formula	space group	method	field gradient Vzz (Br) [×10²¹ V/m²]	field gradient's asymmetry (Br)	quadrupole coupling size (Br) [MHz]	highest NQR line (Br) [MHz]
ordered TlI₀.₆Br₀.₄	#12	r2SCAN+rVV10	-2.07	0.10	15.5	7.75